HSE06 run on Ga3PNSb (Cm) finished: unit cell volume = 468.6 Å³, number of atoms in the cell = 24
r²SCAN run on SnInAg2Ba (I-4m2) finished: unit cell volume (Z = 2) = 269.6 Å³, volume per atom = 26.96 Å³
MACE-MPA-0 (machine-learned potential) run on CdAg2GeO3Se (Cm) finished: cell volume (16 atoms) = 281.2 Å³
TM run on TaNiCo4 (F-43m) finished: volume of the conventional unit cell (Z = 4) = 279.1 Å³, volume per atom = 11.63 Å³
r²SCAN+D3(BJ)-ATM run on Ga2CuAg (I4/mmm) finished: cell volume V = 120.6 Å³, number of atoms in the cell = 8, volume per atom = 15.07 Å³
PBEsol run on GaSc2N3 (P3m1) finished: unit-cell volume = 158.3 Å³, number of atoms in the cell = 12, volume per atom = 13.20 Å³
PBE+D3(BJ) run on WMoSe4 (Pmma) finished: conventional cell volume = 237.0 Å³, number of formula units Z = 2
r²SCAN run on Al6Fe (Cmcm) finished: unit cell volume (28 atoms) = 410.5 Å³
PBE run on Ta7Co6C8 (P6/m) finished: unit cell volume = 235.4 Å³, number of atoms in the cell = 21, volume per atom = 11.21 Å³
PBE run on HfGeO4 (I41/a) finished: unit cell volume = 255.4 Å³, number of atoms in the cell = 24
HSE06 run on GaZn2LiO4 (I-42m) finished: cell volume (16 atoms) = 182.0 Å³
PET-OMat-S (machine-learned potential) run on Hg5Se4Te (R3m) finished: volume of the unit cell (hexagonal axes) = 961.2 Å³, number of atoms in the cell = 30, volume per atom = 32.04 Å³
PET-MAD-S 1.6 (machine-learned potential) run on AlInZn3O6 (R3m) finished: volume of the conventional unit cell (hexagonal axes, Z = 3) = 377.2 Å³, volume per atom = 11.43 Å³
HSE06 run on Sn4CuNi (P4/mmm) finished: cell volume (Z = 1) = 127.0 Å³
MACE-MPA-0 (machine-learned potential) run on Sc3AlO6 (Cm) finished: unit cell volume = 230.5 Å³, number of atoms in the cell = 20, volume per atom = 11.53 Å³
r²SCAN+U run on FeTl2F6 (P-1) finished: unit cell volume (18 atoms) = 281.3 Å³
r²SCAN run on AlInBa3Si2 (Imm2) finished: unit cell volume = 459.5 Å³, number of atoms in the cell = 14
r²SCAN run on Ta2N3Cl (C2/m) finished: cell volume V = 382.1 Å³, number of atoms in the cell = 24, volume per atom = 15.92 Å³
r²SCAN+U run on FeF3 (P6322) finished: unit-cell volume (8 atoms) = 94.24 Å³
r²SCAN+rVV10 run on ZrAuKTe2Se (P21/m) finished: unit-cell volume = 346.0 Å³, number of formula units Z = 2
r²SCAN+rVV10 run on AlInAg2Se4 (P2221) finished: cell volume = 414.6 Å³, number of formula units Z = 2
MACE-MPA-0 (machine-learned potential) run on Ge3O4 (P42/mbc) finished: conventional cell volume = 379.2 Å³, number of formula units Z = 4
r²SCAN+U run on Co2F7 (C2/c) finished: unit cell volume (Z = 4) = 439.2 Å³
PBEsol run on Ga5PAs3Sb (R3m) finished: volume of the conventional unit cell (hexagonal axes) = 698.3 Å³, number of formula units Z = 3